{"compound": "Sr2NiPdB2N2", "space_group": "P-4m2", "method": "DFT (PBEsol)", "unit-cell volume [Å³]": 108.9, "number of formula units Z": 1, "volume per atom [Å³]": 13.61}
{"compound": "Cs2HgSe2", "space_group": "Pbam", "method": "rev-vdW-DF2", "conventional cell volume (Z = 2) [Å³]": 404.2}
{"compound": "Cd7S6Se", "space_group": "R3m", "method": "Stillinger-Weber (force field)", "unit cell volume (hexagonal axes) [Å³]": 1060, "number of formula units Z": 3}
{"compound": "Co2CuGa4", "space_group": "R-3m", "method": "DFT (r2SCAN)", "unit cell volume (hexagonal axes) [Å³]": 275.1, "number of atoms in the cell": 21, "volume per atom [Å³]": 13.10}
{"compound": "RbAuI2", "space_group": "P6222", "method": "DFT (PBE)", "cell volume V (12 atoms) [Å³]": 1034}
{"compound": "SrGaSn", "space_group": "P-6m2", "method": "DFT (r2SCAN)", "conventional cell volume (Z = 1) [Å³]": 85.95, "volume per atom [Å³]": 28.65}
{"compound": "ThRh2B2C", "space_group": "I4/mmm", "method": "DFT (r2SCAN)", "volume of the unit cell (Z = 2) [Å³]": 152.6}
{"compound": "AlNbO4 (aluminum niobate)", "space_group": "P-4m2", "method": "DFT (PBEsol)", "cell volume [Å³]": 58.51, "number of atoms in the cell": 6, "volume per atom [Å³]": 9.752}